Simulation summary

zirconium antimonide Zr2Sb (space group No. 12)
functional: r2SCAN
ε″ (interband, 0.5 eV): 54
ε″ (interband, 0.75 eV): 32
ε″ (interband, 1 eV): 27
ε″ (interband, 1.25 eV): 23
ε″ (interband, 1.5 eV): 20
ε″ (interband, 2 eV): 20

Fe3Ir5 (space group Cmmm)
functional: r2SCAN
second-order elastic constant C44: 183 GPa
second-order elastic constant C55: 186 GPa
second-order elastic constant C66: 182 GPa

Y6WO12 (space group R-3), Nb on W's site
functional: r²SCAN with HSE06 band edges
zero-phonon line energy E_ZPL for capture of an electron by the defect with charge 0: 3.55 eV
Franck–Condon shift for electron capture at charge 0: 1.19 eV
avg. phonon energy (e⁻ capture at q = 0): 52 meV
HR factor S, lower limit (e⁻ capture, charge state 0): 22.6
classical barrier for electron capture by multiphonon emission at a center of charge 0: 1.18 eV
PL peak position for radiative electron capture by the 0 charge state: 2.37 eV

Ge4SiSe6 (space group Cc)
functional: HSE06
calculated direct gap Eg^dir: 1.81 eV